DFT results

We ran r2SCAN+rVV10 on Tl3TmY2S6 [#12] and found that its effective mass of electrons along the ab-plane normal is 0.67 m_e, its electron mass parallel to the b-axis is 1.1 m_e and its electron effective mass along [100] is 1.1 m_e.
We ran DFT (r2SCAN) on BaMgGe2 [Pnma] and found that its absorption cross section per unit volume of a small sphere in water from 400 to 700 nm is 9.8 μm²/μm³ and its absorption cross section per unit volume of a small sphere in water from 700 to 1350 nm is 5.0 μm²/μm³.
When Cs2HfF6 (cesium hexafluorohafnate) [#164] is calculated with MS2, the formation energy per atom is -3.43 eV/atom.
When GeNbS2 [P63/mmc] is calculated with DFT (r2SCAN), the formation energy per atom is -0.80 eV/atom.
We ran perturbation theory (r2SCAN) on β-RuP4 [P-1] (temperature: 600, bands: hse06, carriers: holes, doping: 19) and found that its ε∞ used in AMSET is 15.4.
We ran DFT (r2SCAN) on MgPd2Zn [#123] and found that its abs(CQ) for Pd is 59.7 MHz, its highest zero-field quadrupole resonance frequency of the Pd nuclei is 17.9 MHz, its zz component of the Zn electric-field-gradient tensor in its principal axis system is -2.07 ×10²¹ V/m², its EFG asymmetry parameter η at the Zn site is 0.00, its abs(CQ) for Zn is 6.10 MHz and its highest zero-field quadrupole resonance frequency of the Zn nuclei is 1.83 MHz.
When Pd4Ga [#65] is calculated with DFT (r2SCAN), the formation energy per atom is -0.33 eV/atom.
We ran hybrid DFT (HSE06) on Ca4MnN4 [Pnma] and found that its calculated energy gap is 2.01 eV.
When Sr2Cu2S3 [#12] (at 300 K) is calculated with DFT (r2SCAN), the phonon frequency at 50% of cumulative κ_lat (grain size 100 nm) is 57 cm^-1 and the phonon frequency at 90% of cumulative κ_lat (grain size 100 nm) is 114 cm^-1.
When a crystalline WZrC2/Al2O3 gate stack, with 7 O/nm² at the interface is calculated with DFT (r2SCAN) (remark: a learned potential made the glass), the vacuum work function of the separated metal slab is 4.786 eV.
When Nb14RhPd [#65] is calculated with DFT (r2SCAN), the average partial charge on niobium by Bader partitioning is 0.19 e, the average partial charge on rhodium by Bader partitioning is -1.41 e and the average partial charge on palladium by Bader partitioning is -1.28 e.
When SrZnSn [#194] is calculated with r2SCAN + SOC (remark: The undoped crystal's own electrons and holes change the coefficient by 10 μV/K or more up to 10²⁰ per cm³ at 300 K, up to 10²⁰ at 600 K and up to 10²⁰ at 900 K, and the second set's often at heavier doping and lower temperature too. Those values, of which some even have their sign reversed, hang on the overlap, and on giving electrons and holes the same relaxation time. r2SCAN can close a real gap. HSE06 gives these bands no gap), the carrier concentration n = p in the undoped material at 300 K is 1.8e+20 per cm³, the carrier concentration n = p in the undoped material at 600 K is 2.2e+20 per cm³ and the carrier concentration n = p in the undoped material at 900 K is 2.9e+20 per cm³.
We ran DFT (r2SCAN) on TiNi (nitinol) [#62] and found that its closest Ti–Ni contact distance is 2.48 Å.
When Mn2SiF8 [#12] is calculated with hybrid DFT (HSE06), the magnitude of the largest Mn magnetic moment within atomic spheres is 4.26 μB.
When ZnSnF6 [R-3] is calculated with hybrid DFT (HSE06), the calculated energy gap is 6.36 eV.
We ran DFT (r2SCAN) on ZnRuTeO6 [#102] and found that its average partial charge on zinc by Bader partitioning is 1.45 e, its average partial charge on ruthenium by Bader partitioning is 1.96 e, its average partial charge on tellurium by Bader partitioning is 3.32 e and its average partial charge on oxygen by Bader partitioning is -1.12 e.
When Ca8Mg2In [#44] is calculated with DFT (r2SCAN), the closest Ca–In contact distance is 3.25 Å and the closest Ca–Mg contact distance is 3.32 Å.
When Hf2Sn [#62] is calculated with DFT (r2SCAN), the mean ε2 over 800–2500 nm (interband only, no Drude term) is 35.
We ran a hydrogen-like model (on r2SCAN+rVV10's band mass) on interstitial H in Hg5SeS4 [P3m1] (remark: a hydrogen-like estimate) and found that its depth of the defect's deepest level from the nearer band edge is 0.01 eV and its position of the defect's donor level below E_CBM is 0.01 eV.
When NbNiTeSe [#53] is calculated with r2SCAN+rVV10, the calculated electronic band gap of a single layer is 0.00 eV.
We ran PET-OMat-S (machine-learned potential) on Ta2CoMo6 [#12] and found that its formation energy per atom is 0.02 eV/atom.
We ran DFT (r2SCAN) on TiNH [#216] (on the lattice of ZrNH) and found that its lowest ω_opt(Γ) (< 0 if imaginary) is -317.7 cm^-1.
We ran DFT (r2SCAN) on LaRhAg [Cmcm] and found that its perceptual lightness L* is 76, its redness (a*) is 4, its CIELAB b* (+ yellow, − blue) is 1 and its metric chroma C*ab is 4.
We ran r2SCAN+rVV10 shifted to the HSE06 gap on Tl4AlF7 [#12] and found that its index of refraction at 62° to the a-axis for a wavelength of 589 nm is 1.84, its refractive index n along [010] at λ = 589 nm is 1.99 and its refractive index at 589 nm at 25° to the c axis is 2.01.